* ordered Mg0.25Hg0.25Zn0.5Te [P-4m2]: DFT-r2SCAN lowest zone-center optical phonon frequency (negative if imaginary) 26.64 cm⁻¹
* MnCu4Au5 [P4/mmm]: DFT-r2SCAN magnetization 0.34 T, spin polarization at the Fermi level -7 %
* BaEuHfZrO6 [F-43m]: DFT-HSE06 V/N 14.4 Å³ per atom
* V3MoRu [C2/m]: DFT-r2SCAN V/N 13.7 Å³ per atom
* cubic LiF(100) covered by rhombohedral MoS2(0001): r2SCAN+rVV10 work per unit area to separate the interface into two free surfaces 0.30 J m-2, shortest interatomic distance across the interface 2.97 Å, interfacial dipole energy 0.12 eV
* amorphous Si89N11 at 2.247 g/cm³: r2SCAN+rVV10 (remark: a learned potential made the glass; this method failed its lab check; its conductivities tend to be low) 100 K thermal conductivity by the Allen-Feldman (AF) method 0.439 W/(m K), 150 K thermal conductivity by the Allen-Feldman (AF) method 0.580 W/(m K), 200 K thermal conductivity by the Allen-Feldman (AF) method 0.658 W/(m K), 250 K thermal conductivity by the Allen-Feldman (AF) method 0.705 W/(m K), 400 K thermal conductivity by the Allen-Feldman (AF) method 0.765 W/(m K), 500 K thermal conductivity by the Allen-Feldman (AF) method 0.781 W/(m K)
* Sb2AsSe [Cm]: r2SCAN+D4 sliding energy barrier 2.96 meV Å⁻², interlayer sliding barrier (at the harder gap if there are two) 2.96 meV Å⁻²
* tetragonal V3B2(201) covered by cubic Al(100): r2SCAN+rVV10 work per unit area to separate the interface into two free surfaces 3.67 J m-2, shortest interatomic distance across the interface 2.22 Å, contact potential difference Φ(Al) − Φ(V3B2) -0.277 eV